According to GFN1-xTB (tight binding), Mo₄S₅Se₃ (P3m1) (remark: doubtful: it relaxed to a cell whose proportions differ from the given one's by over 8%) has a volume of the conventional unit cell of 225.1 Å³ and a number of atoms in the cell of 12.
According to GFN1-xTB (tight binding), Si₃Sn₅ (P4̄3m) has a volume of the unit cell of 231.8 Å³, a number of formula units Z of 1 and a volume per atom of 28.98 Å³.
According to PET-OMAD-S (machine-learned potential), NbO₈Ta₂W (P2/m) has a cell volume (Z = 1) of 138.0 Å³.
According to rev-vdW-DF2+U, BiO₈V₂Y (I4̄m2) has a unit cell volume (Z = 2) of 337.6 Å³ and a volume per atom of 14.07 Å³.
At the PET-OMAD-S (machine-learned potential) level, HgZnSSe (R3m) shows a unit cell volume (hexagonal axes) of 854.0 Å³, a number of formula units Z of 9 and a volume per atom of 23.72 Å³.
According to r²SCAN, CaO₅PbSi (C2/c) has a unit cell volume (32 atoms) of 416.6 Å³ and a volume per atom of 13.02 Å³.
At the PET-OMat-S (machine-learned potential) level, Zr3W3Al2C4 (P-3m1) shows a conventional cell volume (Z = 1) of 167.5 Å³ and a volume per atom of 13.96 Å³.
At the r2SCAN+U level, AsLiMg₇O₃₂V₁₅ (P1) shows a unit cell volume (Z = 1) of 595.8 Å³ and a volume per atom of 10.64 Å³.
At the HSE level, Sc3PtGaAl2SnGe (Ima2) shows a unit cell volume of 665.2 Å³ and a number of atoms in the cell of 36.
According to PET-OMAD-S+D3(BJ) (machine-learned potential), Al3P2Sb (P3m1) has a unit cell volume (6 atoms) of 134.2 Å³.
At the LDA level, ditantalum carbide (R3̄m) shows a volume of the unit cell (hexagonal axes) of 120.8 Å³, a number of atoms in the cell of 9 and a volume per atom of 13.42 Å³.
According to r²SCAN, CdMgS₄Zn₂ (I4̄2m) has a unit cell volume (16 atoms) of 346.9 Å³ and a volume per atom of 21.68 Å³.